Calculated properties

Mo3InLiO8 [P3m1, no. 156]
functional: r2SCAN+U
electron occupation of the 5s subshell per indium atom: 0.5
normalized first moment of the occupied In 5s projected density of states about the VBM: -6.11 eV
electron occupation of the 5p subshell per indium atom: 0.7
normalized first moment of the occupied In 5p projected density of states about the VBM: -4.89 eV
electron occupation of the 4d subshell per molybdenum atom: 3.9
normalized first moment of the occupied Mo 4d projected density of states about the VBM: -3.40 eV

Zn2TeO3Br2 [Pccn, no. 56]
functional: r2SCAN+rVV10
electron occupation of the 3d subshell per zinc atom: 9.9
normalized first moment of the occupied Zn 3d projected density of states about the VBM: -4.84 eV
electron occupation of the 5s subshell per tellurium atom: 1.4
normalized first moment of the occupied Te 5s projected density of states about the VBM: -8.47 eV
electron occupation of the 5p subshell per tellurium atom: 1.9
normalized first moment of the occupied Te 5p projected density of states about the VBM: -4.32 eV

C8H7NO6 [P21/m, no. 11]
functional: r2SCAN+rVV10
electron occupation of the 2p subshell per nitrogen atom: 3.3
normalized first moment of the occupied N 2p projected density of states about the VBM: -6.35 eV

NiLa3SiS7 [P1, no. 1]
functional: r2SCAN
electron occupation of the 3p subshell per sulfur atom: 4.7
normalized first moment of the occupied S 3p projected density of states about the VBM: -3.24 eV